r2SCAN run on scheelite hafnium germanate finished: unit-cell volume (24 atoms) = 247.9 Å³
SevenNet-0 (machine-learned potential) run on KInAs (potassium indium arsenide) (No. 12) finished: unit-cell volume = 392.1 Å³, number of atoms in the cell = 12
PBE+U run on Ca2ReCrO6 (calcium rhenium chromium oxide) (No. 225) finished: unit-cell volume = 477.2 Å³, number of atoms in the cell = 40, volume per atom = 11.93 Å³
GFN1-xTB (tight binding) run on wurtzite SiGe (No. 186) finished: unit-cell volume = 92.63 Å³, number of atoms in the cell = 4
PBE+U run on NaCo3O2F6 (P21/c) finished: unit-cell volume = 275.3 Å³, number of atoms in the cell = 24
r²SCAN+rVV10 run on RaSr2PbTe4 (radium strontium lead telluride) (No. 65) finished: unit-cell volume = 620.8 Å³, number of formula units Z = 2
MS-PBEl run on intermetallic NaCu2 (No. 227) finished: unit-cell volume = 370.6 Å³, number of formula units Z = 8
r2SCAN run on ScAsO3 (No. 160) finished: unit-cell volume (hexagonal axes) = 217.9 Å³, number of atoms in the cell = 15, volume per atom = 14.53 Å³
rev-vdW-DF2 run on Pb2InI5 (lead indium iodide) (No. 156) finished: unit-cell volume = 340.2 Å³, number of atoms in the cell = 8
r2SCAN run on Na3FeAgH6 (R-3m) finished: unit-cell volume (hexagonal axes, Z = 3) = 406.9 Å³
HSE06 run on La2Y2GePTe2 (No. 10) finished: unit-cell volume (8 atoms) = 233.2 Å³, volume per atom = 29.16 Å³
HSE06 run on RhCuAs (rhodium copper arsenide) (No. 62) finished: unit-cell volume = 176.2 Å³, number of atoms in the cell = 12
Stillinger-Weber (force field) run on Cd3Zn2SeS4 (No. 8) finished: unit-cell volume = 462.8 Å³, number of formula units Z = 2
rVV10+SOC run on cubic perovskite caesium germanium iodide finished: unit-cell volume = 210.8 Å³, number of formula units Z = 1
r²SCAN+rVV10 run on NaW2O2Br6 (No. 71) finished: unit-cell volume (22 atoms) = 507.8 Å³
PBE run on Hf2Ta2Si2O13 (C2) finished: unit-cell volume = 554.4 Å³, number of formula units Z = 2
r2SCAN run on Nb3CrMn2Si3 (niobium chromium manganese silicide) (No. 38) finished: unit-cell volume (18 atoms) = 260.1 Å³, volume per atom = 14.45 Å³
PBEsol run on Li2BaHfO4 (lithium barium hafnium oxide) (No. 121) finished: unit-cell volume = 220.0 Å³, number of formula units Z = 2, volume per atom = 13.75 Å³
PBEsol run on GaB2NAs2 (No. 156) finished: unit-cell volume = 78.41 Å³, number of atoms in the cell = 6
PBEsol run on intermetallic ZrCu2Sn (No. 225) finished: unit-cell volume = 258.4 Å³, number of atoms in the cell = 16, volume per atom = 16.15 Å³
r²SCAN+rVV10 run on Tl3MnSe4 (thallium manganese selenide) (No. 217) finished: unit-cell volume = 449.0 Å³, number of atoms in the cell = 16, volume per atom = 28.06 Å³
r²SCAN+rVV10 run on Sc2GeSiO7 (No. 8) finished: unit-cell volume = 261.4 Å³, number of atoms in the cell = 22
r2SCAN run on intermetallic AuScZn2 (No. 225) finished: unit-cell volume = 257.0 Å³, number of atoms in the cell = 16
GFN1-xTB (tight binding) run on GaP (gallium(III) phosphide) (No. 166) finished: unit-cell volume (hexagonal axes) = 282.7 Å³, number of atoms in the cell = 12
r2SCAN run on PbIF (lead fluoroiodide) (No. 62) finished: unit-cell volume = 334.4 Å³, number of formula units Z = 4, volume per atom = 27.87 Å³
r2SCAN run on Ag2Sc2US6 (silver scandium uranium sulfide) (No. 12) finished: unit-cell volume (Z = 2) = 505.6 Å³, volume per atom = 22.98 Å³
r²SCAN+rVV10 run on K3In2P3 (Cmcm) finished: unit-cell volume = 936.6 Å³, number of formula units Z = 4, volume per atom = 29.27 Å³
r2SCAN run on MgZn4Te2Se3 (Cm) finished: unit-cell volume = 515.0 Å³, number of formula units Z = 2
PBE run on intermetallic LiZrNiAl (No. 216) finished: unit-cell volume (16 atoms) = 234.1 Å³, volume per atom = 14.63 Å³
MACE-MPA-0 (machine-learned potential) run on Ti3GeO8 (No. 156) finished: unit-cell volume = 287.1 Å³, number of formula units Z = 1
r2SCAN run on BiCo2GaS6 (bismuth cobalt gallium sulfide) (No. 11) finished: unit-cell volume = 373.2 Å³, number of atoms in the cell = 20, volume per atom = 18.66 Å³
r²SCAN+rVV10 run on PtGe2 (platinum digermanide) (No. 225) finished: unit-cell volume (12 atoms) = 215.5 Å³, volume per atom = 17.96 Å³